Simulation summary

1. monoclinic Ca2Al4SeS7 [#6]: TPSS (remark: doubtful: it includes the strain energy of another functional's geometry) ΔE_mix vs. Cccm CaAl2Se4 and Cccm CaAl2S4 4.645 meV atom⁻¹